| Formula | Space group | Theory | Result |
|---|---|---|---|
| Cu5Ge | R32 | r²SCAN | average Bader volume per Cu atom 11.5 Å^3; average Bader volume per Ge atom 14.4 Å^3 |
| Ni4Rh3 | I4/mmm | r²SCAN | average Bader volume per Ni atom 10.8 Å^3; average Bader volume per Rh atom 14.0 Å^3 |